Calculated properties

- cesium silver bismuth bromide double perovskite: GGA-PBEsol unit cell volume 1400 Å³, number of atoms in the cell 40, volume per atom 35.01 Å³
- N2TiZr2 (C2/m): r²SCAN conventional cell volume 270.0 Å³, number of atoms in the cell 20, volume per atom 13.50 Å³
- H6MgRbRh (F-43m): r²SCAN+SOC conventional cell volume (36 atoms) 415.8 Å³
- Pt8Sc4Zr3 (Pm-3m): r²SCAN cell volume 279.8 Å³, number of atoms in the cell 15, volume per atom 18.65 Å³
- germanium nitride (Ge3N4) (P31c): PET-OMAD-S (machine-learned potential) unit-cell volume 348.4 Å³, number of atoms in the cell 28, volume per atom 12.44 Å³
- AlNb3Ru4 (I4/mmm): optB88-vdW unit-cell volume 246.8 Å³, number of formula units Z 2
- Hf4C3O (Cmmm): r²SCAN cell volume V 196.3 Å³, number of atoms in the cell 16, volume per atom 12.27 Å³
- Br5ClCs2Zr (I4mm): HSE06 unit cell volume (18 atoms) 680.6 Å³
- In5ScN6 (R3): GGA-PBEsol volume of the conventional unit cell (hexagonal axes, 36 atoms) 549.9 Å³
- Bi2Te5V (P4/mmm): r²SCAN+rVV10 volume of the unit cell (Z = 1) 247.8 Å³, volume per atom 30.98 Å³
- Nb2ReS6 (Cm): rVV10 unit cell volume (18 atoms) 343.8 Å³
- CrK3O8 (I-42m): LDA+U unit cell volume 313.2 Å³, number of formula units Z 2